Al3CoNi2 in P4/mmm; PET-OMat-S (machine-learned potential); conventional cell volume (Z = 1): 71.38 Å³
Zr7P4O8 in P-1; DFT (r2SCAN); unit cell volume: 306.9 Å³; number of formula units Z: 1
Sr3MgZn3 in Cmcm; DFT (r2SCAN); unit cell volume (Z = 4): 828.2 Å³
CsAcSe2 in P6_3/mmc; SCAN+rVV10; unit cell volume: 304.1 Å³; number of formula units Z: 2
dimolybdenum nitride in I4_1/amd; B3LYP; cell volume (12 atoms): 145.9 Å³
Ti2CrIr2NiGa2 in P-4m2; DFT (r2SCAN) (remark: doubtful); unit-cell volume: 110.2 Å³; number of formula units Z: 1
Al8P3As5 in Amm2; DFT (LDA); unit-cell volume: 685.3 Å³; number of formula units Z: 2
Mg5Bi2Te2 in P-3m1; r²SCAN+rVV10; unit-cell volume (9 atoms): 269.9 Å³
ZrGaZn2 in I4/mmm; DFT (LDA); unit cell volume (8 atoms): 127.1 Å³
(H3O)2KV3(HF)6F18 in R-3; hybrid DFT (HSE06); unit cell volume (hexagonal axes, 126 atoms): 1826 Å³; volume per atom: 14.49 Å³
HfWRu in I4mm; DFT (r2SCAN); volume of the conventional unit cell: 99.90 Å³; number of formula units Z: 2; volume per atom: 16.65 Å³
LaCuAl2 in Cmcm; DFT (r2SCAN); cell volume V: 336.3 Å³; number of atoms in the cell: 16; volume per atom: 21.02 Å³